Task: estimate the r2SCAN result for NbNiB2 (Pnma).
Answer: abs. cross section per particle volume (small sphere in water, 400–700 nm) 14 μm²/μm³ and abs. cross section per particle volume (small sphere in water, 700–1350 nm) 4.2 μm²/μm³

Task: estimate the r2SCAN result for AlRhNb₆ (Pm3̄).
Answer: abs. cross section per particle volume (small sphere in water, 400–700 nm) 11 μm²/μm³ and abs. cross section per particle volume (small sphere in water, 700–1350 nm) 2.5 μm²/μm³

Q: What does r2SCAN give for Pd₄Sr₃Ge₄ (I4̄3m)?
A: The abs. cross section per particle volume (small sphere in water, 400–700 nm) is 26 μm²/μm³ and the abs. cross section per particle volume (small sphere in water, 700–1350 nm) is 7.1 μm²/μm³.

Task: estimate the r2SCAN result for GaNi₉Co₂ (P4/mmm).
Answer: abs. cross section per particle volume (small sphere in water, 400–700 nm) 13 μm²/μm³ and abs. cross section per particle volume (small sphere in water, 700–1350 nm) 3.3 μm²/μm³

Task: estimate the r2SCAN result for Pt₁₂TaMg₃ (P4/mmm).
Answer: abs. cross section per particle volume (small sphere in water, 400–700 nm) 11 μm²/μm³ and abs. cross section per particle volume (small sphere in water, 700–1350 nm) 3.9 μm²/μm³

Task: estimate the r2SCAN result for PdRuNb₂ (P4/mmm).
Answer: abs. cross section per particle volume (small sphere in water, 400–700 nm) 11 μm²/μm³ and abs. cross section per particle volume (small sphere in water, 700–1350 nm) 3.2 μm²/μm³

Q: What does r2SCAN give for CaPtSi (P21/c)?
A: The abs. cross section per particle volume (small sphere in water, 400–700 nm) is 19 μm²/μm³ and the abs. cross section per particle volume (small sphere in water, 700–1350 nm) is 4.3 μm²/μm³.

Task: estimate the r2SCAN result for Ga₂InAu (R3m).
Answer: abs. cross section per particle volume (small sphere in water, 400–700 nm) 9.1 μm²/μm³ and abs. cross section per particle volume (small sphere in water, 700–1350 nm) 2.0 μm²/μm³

Q: What does r2SCAN give for Ga₂Mg₄La (Cmmm)?
A: The abs. cross section per particle volume (small sphere in water, 400–700 nm) is 13 μm²/μm³ and the abs. cross section per particle volume (small sphere in water, 700–1350 nm) is 4.7 μm²/μm³.

Task: estimate the r2SCAN result for Zn₃Au₄AgLa₂ (P4̄m2).
Answer: abs. cross section per particle volume (small sphere in water, 400–700 nm) 29 μm²/μm³ and abs. cross section per particle volume (small sphere in water, 700–1350 nm) 3.9 μm²/μm³

Q: What does r2SCAN give for TiV3Zn2C2 (P3m1)?
A: The abs. cross section per particle volume (small sphere in water, 400–700 nm) is 14 μm²/μm³ and the abs. cross section per particle volume (small sphere in water, 700–1350 nm) is 4.8 μm²/μm³.

Task: estimate the r2SCAN+rVV10 result for PtPdSe₄ (C2/m).
Answer: abs. cross section per particle volume (small sphere in water, 400–700 nm) 13 μm²/μm³ and abs. cross section per particle volume (small sphere in water, 700–1350 nm) 4.3 μm²/μm³